Calculated properties

With r2SCAN meta-GGA, we obtain for rhombohedral YbKS2 in R-3m a number of electrons in occupied 3p states per K atom of 6.0, a potassium 3p band centre (filled states only, Fermi level at zero) of -13.10 eV, a number of electrons in occupied 5d states per Yb atom of 1.9, a number of electrons in occupied 4f states per Yb atom of 13.2, an ytterbium 4f band centre (filled states only, Fermi level at zero) of -1.75 eV and a number of electrons in occupied 3p states per S atom of 4.9.
Calculations on orthorhombic Pd5Mg2As in Pbam with r2SCAN meta-GGA yield a number of electrons in occupied 4d states per Pd atom of 9.4, a palladium 4d band centre (filled states only, Fermi level at zero) of -3.29 eV, a number of electrons in occupied 4s states per As atom of 1.7, an arsenic 4s band centre (filled states only, Fermi level at zero) of -12.12 eV, a number of electrons in occupied 4p states per As atom of 3.7 and an arsenic 4p band centre (filled states only, Fermi level at zero) of -4.88 eV.